formula  symmetry  functional  result
rhombohedral Li3SrMnN3  R-3, rhombohedral  r2SCAN  unit-cell volume (hexagonal axes) 557.3 Å³; number of atoms in the cell 48
monoclinic Ni2Co3Cu3Al2  Pm, monoclinic  r2SCAN  volume of the unit cell 117.1 Å³; number of atoms in the cell 10; volume per atom 11.71 Å³
Ru2As3Bi  Pm  PET-MAD-S 1.6 (machine-learned potential)  unit cell volume 112.1 Å³; number of atoms in the cell 6
CrRh  Pmma  SevenNet-0 (machine-learned potential)  cell volume V 52.43 Å³; number of formula units Z 2
cubic K2MgGe4  F-43m, cubic  r2SCAN  cell volume V 849.8 Å³; number of formula units Z 4
orthorhombic ordered Zr0.5Ti0.5O2  Pmn21, orthorhombic  PBEsol  unit cell volume (12 atoms) 153.7 Å³
GeSi7  Cmm2  PBE  cell volume V 353.3 Å³; number of formula units Z 2
trigonal Cd4Hg2Se5S  P3m1, trigonal  PET-OMat-S (machine-learned potential)  unit cell volume 354.6 Å³; number of formula units Z 1
layered perovskite SRO214  I4/mmm, tetragonal  r2SCAN  volume of the conventional unit cell 192.2 Å³; number of formula units Z 2; volume per atom 13.73 Å³
Tb2Co2In  Cmmm  r2SCAN  cell volume V (Z = 2) 210.3 Å³
tetragonal Li2BiAsO6  P4/m, tetragonal  MACE-MPA-0 (machine-learned potential)  unit cell volume (10 atoms) 116.8 Å³; volume per atom 11.68 Å³
tetragonal MoPd9Au2  I4/mmm, tetragonal  MACE-MPA-0 (machine-learned potential)  unit cell volume 756.3 Å³; number of atoms in the cell 48
monoclinic La2AlWN5  P21/m, monoclinic  r2SCAN  unit cell volume (Z = 4) 583.9 Å³
tetragonal lithium nickel dioxide (LiNiO2)  I41/amd, tetragonal  MACE-MPA-0 (machine-learned potential)  cell volume 279.4 Å³; number of formula units Z 8
monoclinic ordered Cs0.5Rb0.25K0.25Cl  P2/m, monoclinic  PBEsol  cell volume 293.8 Å³; number of atoms in the cell 8; volume per atom 36.72 Å³
Tl2PbSiTe4  I-42m  r²SCAN+rVV10  cell volume V (Z = 2) 529.3 Å³
cubic Cs3AgI4  I-43m, cubic  r²SCAN+rVV10  cell volume 713.1 Å³; number of formula units Z 2
hexagonal ScTi2N3  P63/mmc, hexagonal  r2SCAN  unit cell volume (Z = 2) 121.7 Å³; volume per atom 10.14 Å³
monoclinic La2Pd7PtAl6  Pm, monoclinic  r2SCAN  unit cell volume 283.2 Å³; number of formula units Z 1; volume per atom 17.70 Å³
BaSr  P-3m1  r2SCAN  unit cell volume 245.2 Å³; number of formula units Z 2
BAl7N8  Pm  PBEsol  unit cell volume (Z = 1) 157.9 Å³
monoclinic ZrSc3Ag4Ga4  C2/m, monoclinic  PET-OMat-S (machine-learned potential)  volume of the conventional unit cell 449.1 Å³; number of atoms in the cell 24; volume per atom 18.71 Å³
tetragonal RbTmTe4  P4/nbm, tetragonal  r²SCAN+rVV10  cell volume 412.3 Å³; number of atoms in the cell 12
tetragonal RbCaSb  P4/nmm, tetragonal  r2SCAN  volume of the unit cell (Z = 2) 247.9 Å³